| crystal | symmetry | case | theory | result |
|---|---|---|---|---|
| KAgPtF₆ | P312 | +2% biaxial strain in the (0001) plane, other dimensions held | r²SCAN | ⟨dNN⟩ 2.101 Å; smallest first-neighbour distance of potassium 2.711 Å; longest K bond length in the first coordination shell 2.711 Å |
| ZrS₂ | R3̄m | on the lattice of ZrSe2 | r2SCAN+rVV10 | ⟨dNN⟩ 2.595 Å; mean distance d_avg of the 3 nearest atoms from the S site 2.595 Å |
| (100)-oriented Pb₄SnTe₅ surface | I4/mmm | 6.8 Å film | r²SCAN | ⟨dNN⟩ 3.097 Å; film thickness measured between the outermost atomic centers 4.522 Å; shortest nearest-neighbor distance 3.025 Å |